Calculated properties

HfVZr3S10 (#156)
functional: HSE06+D3(BJ)
largest on-site spin moment: 1.189 Bohr magnetons

Co5RhO8 (R-3m), at 300 K
functional: r2SCAN+U
size of cubic forces relative to harmonic forces in per cent for classical thermal motion: 14
percentage contribution of four-phonon processes to the scattering of heat-carrying phonons: 4
tunnelling contribution as a percentage of thermal conductivity: 1

In3AlP2Sb2 (#42)
functional: evGW0@r2SCAN
calculated max. energy gap near EF: 0.509 eV
calculated E_gap (HOMO-LUMO): 0.509 eV

Ca2Pt2Zn (#15)
functional: DFT-r2SCAN
electronic density of states at the Fermi level N(EF): 0.34 per eV per atom

palladium monotelluride (10-10) grown on tetragonal lead titanate (100)
functional: r2SCAN+rVV10
remark: this method failed a lab check: work of separation
interface separation energy: 0.401 J/m2

InRhF6 (#148), at 600 K
functional: DFT-r2SCAN
phonon thermal conductivity in the a direction inside one 100 nm grain: 2.8 W/m-K
lattice thermal conductivity along the b axis within a single 100 nm grain: 2.8 W/m-K
lattice contribution to the thermal conductivity along c within one grain of size 100 nm: 4.1 W/m-K

AgCuCdSiTe4 (#82), interstitial hydrogen (H_i)
functional: r2SCAN+rVV10 with HSE06 band edges
(+/-) charge transition level above the VBM: 0.45 eV
(+/-) charge transition level below the CBM: 0.72 eV

Sr2MgPb3 (#8)
functional: DFT-HSE06
formation energy from the elements: -0.45 eV atom⁻¹

Ba2AgZn (#38)
functional: DFT-r2SCAN
shear modulus: 6.2 GPa
Young's modulus of elasticity: 16.9 GPa
Poisson ratio: 0.36
calculated density: 5.16 g/cm³
bulk modulus: 18.6 GPa
AU: 1.8

Ac6OsO12 (#148)
functional: DFT-r2SCAN
300 K effective density of valence-band states NV: 3.9e+20 per cm³
splitting between the top valence band and the next same-spin band: 0.00 eV
absolute energy difference between the majority- and minority-spin VBMs: 1.07 eV

PdCu2 (#12), at 4 GPa
functional: EAM (force field)
mean atomic volume: 12.6 A^3/atom

Ge7C (#6)
functional: GFN1-xTB (tight binding)
mean atomic volume: 21.3 A^3/atom

RbBeTiS3 (#63)
functional: DFT-r2SCAN
magnetisation μ0M: 0.091 T
electron spin polarisation at εF: 100 %

WFe2Zn (#225)
functional: DFT-r2SCAN
imaginary part of the interband dielectric function at 0.5 eV: 53
imaginary part of the interband dielectric function at 0.75 eV: 46
imaginary part of the interband dielectric function at 1 eV: 35
imaginary part of the interband dielectric function at 1.25 eV: 31
imaginary part of the interband dielectric function at 1.5 eV: 32
imaginary part of the interband dielectric function at 2 eV: 26

hexagonal gadolinium oxysulphide (#164)
functional: DFT-r2SCAN
number of 3p electrons per sulfur atom in filled states: 4.8
occupied S 3p band centre relative to the VBM: -1.42 eV

Ba2Sn (#62), tin-site indium (In_Sn)
functional: DFT-HSE06
(0/-) charge transition level above the VBM: 0.24 eV
(0/-) charge transition level below the CBM: 0.12 eV

RaPb(BO3)2 (#148)
functional: DFT-r2SCAN
valence-band separation Ev1 − Ev2: 0.08 eV

Zn2(TeO3)F2 (Pnma), at 300 K
functional: DFT-r2SCAN
size of cubic forces relative to harmonic forces in per cent for classical thermal motion: 17
percentage contribution of four-phonon processes to the scattering of heat-carrying phonons: 6
tunnelling contribution as a percentage of thermal conductivity: 21

BaCa8Mg4 (#139)
functional: DFT-r2SCAN
unsigned quadrupole coupling constant (QCC) of Mg: 1.74 MHz
highest NQR transition frequency for Mg: 0.494 MHz

La2AgCu (#225)
functional: DFT-PBEsol
minimum optical phonon frequency ω_min at the Γ point (imaginary modes negative): 66.59 cm-1

InAlO3 (#12)
functional: DFT-r2SCAN
magnetic moment: 0.00 μB per atom

Ag2PO3F (silver fluorophosphate) (#15)
functional: DFT-r2SCAN
RMS atomic displacement (O, a axis, 298 K): 0.147 Å
O rms displacement from equilibrium along b, ⟨u_b²⟩^(1/2), at 298 K: 0.157 Å
root-mean-square displacement of oxygen along the c axis at 298 K: 0.166 Å
RMS atomic displacement (F, a axis, 298 K): 0.188 Å
F rms displacement from equilibrium along b, ⟨u_b²⟩^(1/2), at 298 K: 0.180 Å
root-mean-square displacement of fluorine along the c axis at 298 K: 0.153 Å

RaBe(PO4)F (#9)
functional: DFT-r2SCAN
mean Bader atomic volume of radium: 27.1 Å^3
mean Bader atomic volume of beryllium: 1.3 Å^3
mean Bader atomic volume of phosphorus: 2.7 Å^3
mean Bader atomic volume of oxygen: 14.8 Å^3
mean Bader atomic volume of fluorine: 14.0 Å^3

SrCa2LaPd (#123)
functional: DFT-r2SCAN
shear modulus: 15.9 GPa
Young's modulus of elasticity: 40.2 GPa
Poisson ratio: 0.27
calculated density: 3.53 g/cm³
bulk modulus: 28.1 GPa
AU: 0.29